At the DFT (r2SCAN) level, RbSc(SO4)2 (P-3m1, No. 164) shows a bulk modulus of 25 GPa.
According to hybrid DFT (HSE06), ScIr2Al (Fm-3m, No. 225) (using the ScIr2Cd cell parameters) has a calculated band gap of 0.00 eV.